r2SCAN+rVV10 run on pyrochlore La2Hf2O7 (space group No. 227) finished: work of adhesion to Al(111) (r2SCAN+rVV10) = 1.00 J m-2, wetting ratio with the aluminum (111) surface calculated using r2SCAN with the rVV10 van der Waals correction = 0.458